DFT results

- ordered Mg₀.₄Cd₀.₄Hg₀.₂Te (No. 44): OFR2 calculated smallest direct gap 1.164 eV
- silver indium oxide (AgIn₅O₈) (No. 216): r²SCAN (remark: without LO-TO splitting) highest zone-center phonon 592 cm⁻¹
- BBi (F-43m): r²SCAN+rVV10 shear modulus 67 GPa, Young's modulus 158 GPa
- Ni₂GeO₄ (No. 227), Ge 3d5/2 XPS peak: HSE06 binding energy from the valence band top 29.14 eV